Simulation summary

According to r2SCAN, IrMn5Ti6 (Immm) has an E_above_hull of 0.0 meV/atom, an E_coh per atom of 4.60 eV/atom, a D(E_F) of 0.65 per eV per atom, a bare Sommerfeld coefficient of 18.5 mJ/(mol K²), a density of 7.60 g/cm3 and a ΔH_f (incl. SOC) of -0.315 eV/atom.